CaZn2AlSi [I-4m2, tetragonal] was studied in r2SCAN, where its cell length a equals 4.018 Å, its lattice parameter c equals 11.23 Å, its calculated density equals 4.140 g/cm3 and its mean distance to the closest neighbouring atom equals 2.620 Å.